Formula  Symmetry  Theory  Formation energy [eV/atom]
thallium chromium molybdenum oxide (TlCrMo2O8)  P-3  r²SCAN  -2.06